Calculated properties

| crystal | symmetry | system | theory | remark | formation energy [eV per atom] |
|---|---|---|---|---|---|
| In1 Mn2 Ni9 | P4/mmm | - | r2SCAN meta-GGA | - | -0.14 |
| Cs5 Tl9 | P-62m | - | r2SCAN meta-GGA | - | -0.20 |
| KOH·4H2O | P21/c | - | r2SCAN+rVV10 | - | -1.18 |
| Fe2 Sb1 Sn1 Ta1 V1 | P-4m2 | - | r2SCAN meta-GGA | - | -0.01 |
| C6H20N2S6 | P2/c | - | r2SCAN+rVV10 | - | -0.17 |
| Ga1 La3 Ru1 | Fmmm | - | DFT (PBEsol) | - | -0.36 |
| Ba1 Be1 H1 Sb1 | P3m1 | - | r2SCAN meta-GGA | - | -0.75 |
| Cs2 La1 Nd1 Se4 | P2/m | - | r2SCAN+rVV10 | - | -2.06 |
| Al1 Re1 V2 | P42/mmc | - | DFT-LDA | - | -0.32 |
| Ga5 Ge3 | P2/m | spin-unpolarized | r2SCAN meta-GGA | - | 0.04 |
| Li2CdCl4 | Imma | - | r2SCAN meta-GGA | - | -1.77 |
| Tl2RaO2 | R-3m | - | r2SCAN+rVV10 | - | -1.44 |
| Al3 Cu1 Nb2 | P63/mmc | - | DFT (PBEsol) | - | -0.41 |
| Dy4Ni3Ge | Pmm2 | - | r2SCAN+rVV10 | - | -0.57 |
| Li1 Na1 Pu2 Se4 | Cmcm | - | r2SCAN+rVV10 | - | -1.69 |
| Hf5ZrFeSn2 | Amm2 | - | r2SCAN+rVV10 | - | -0.33 |
| O7 Sc2 Ti2 | C2/m | - | HSE06 hybrid DFT | - | -3.46 |
| Cl3 Cu1 Mn1 | R-3 | - | r2SCAN+U+rVV10 | - | -1.20 |
| Au1 Se2 V1 | P21/m | - | r2SCAN+rVV10 | - | -0.58 |
| AlSiC2 | P-3m1 | - | r2SCAN meta-GGA | - | -0.02 |
| Co2 Fe1 Ni2 Pt1 | P4mm | - | MS1 | doubtful: it includes the strain energy of another functional's geometry | -0.12 |
| Cd1 Se5 Zn4 | I-4m2 | - | HSE06 hybrid DFT | - | -0.84 |
| Mg7 O9 Ti1 | I4/mcm | - | HSE06 hybrid DFT | - | -2.86 |
| In2 Ir1 | C2/m | - | HSE06 hybrid DFT | - | -0.22 |
| ZrWGeSi3 | P4mm | - | PET-OMAD-S (machine-learned potential) | - | -0.39 |
| Li2 Mn1 Te2 | P-3m1 | - | r2SCAN meta-GGA | - | -0.88 |
| N2 Sb1 Sc3 | P63/mmc | - | r2SCAN+rVV10 | - | -1.73 |
| Au1 Co1 Na2 O4 | Cm | - | WC | doubtful: it includes the strain energy of another functional's geometry | -1.01 |
| N2 Na1 O2 Zr3 | P63/mmc | - | r2SCAN meta-GGA | - | -2.34 |
| Cd2Fe3O8 | C2 | - | r2SCAN+U | - | -1.31 |
| Al1 Ga1 In1 Sb3 | Amm2 | - | TM | doubtful: it includes the strain energy of another functional's geometry | 0.02 |
| NaErO2 | I41/amd | - | SevenNet-l3i5 (machine-learned potential) | - | -2.84 |